DFT (PBEsol) run on tetragonal Pb4CdTe5 (I4/mmm, #139) finished: volume of the unit cell (Z = 2) = 644.5 Å³
r2SCAN+rVV10 run on rhombohedral Cu2MoCl6 (R-3, #148) finished: volume of the unit cell (hexagonal axes, Z = 3) = 577.0 Å³
HSE06 hybrid DFT run on orthorhombic Lu2HgF8 (Cmcm, #63) finished: volume of the unit cell (44 atoms) = 738.3 Å³
DFT (PBEsol) run on Sn5S2SeTe2 (R-3m) finished: volume of the unit cell (hexagonal axes) = 809.0 Å³, number of atoms in the cell = 30, volume per atom = 26.97 Å³
DFT (PBEsol) run on tetragonal FeCo2Ni (P4/mmm, #123) finished: volume of the unit cell = 42.29 Å³, number of atoms in the cell = 4
r2SCAN meta-GGA run on cubic Cs2HgSbI6 (Fm-3m, #225) finished: volume of the unit cell (40 atoms) = 1838 Å³
r2SCAN meta-GGA run on rhombohedral Zn2Hf7O16 (R-3, #148) finished: volume of the unit cell (hexagonal axes, Z = 3) = 873.9 Å³
r2SCAN meta-GGA run on NaCl-type YS finished: volume of the unit cell = 168.8 Å³, number of atoms in the cell = 8
GFN1-xTB (tight binding) run on orthorhombic InGa2N3 (Cmc21, #36) finished: volume of the unit cell (24 atoms) = 339.7 Å³
r2SCAN meta-GGA run on monoclinic LuCoC (P21/c, #14) finished: volume of the unit cell = 157.7 Å³, number of formula units Z = 4
r2SCAN meta-GGA run on tetragonal Co18Au20Ge3 (I4/mmm, #139) finished: volume of the unit cell = 1189 Å³, number of atoms in the cell = 82
MACE-MPA-0 (machine-learned potential) run on pyrochlore Lu2Zr2O7 (Fd-3m) finished: volume of the unit cell (88 atoms) = 1143 Å³